Computed values

| Crystal | Space group | Functional | Width of the transparency window above the lowest plasmon [eV] | Hyperbolic bandwidth [eV] | C* | Color coordinate L* | CIELAB a* | b* |
|---|---|---|---|---|---|---|---|---|
| Ta2Sn3O6 | P6_3/mcm | r²SCAN+rVV10 | 0.43 | 2.89 | 1 | 83 | 0.00 | 1 |